{"formula": "Ge2Sn3SiN8", "sg": "C2", "xc": "SevenNet-l3i5 (machine-learned potential)", "remark": "doubtful: the cell and its end members may not have kept one structure", "energy relative to the composition-weighted average of GeSi2N4 and GeSn2N4 in their I-42d forms [meV/atom]": 40.65}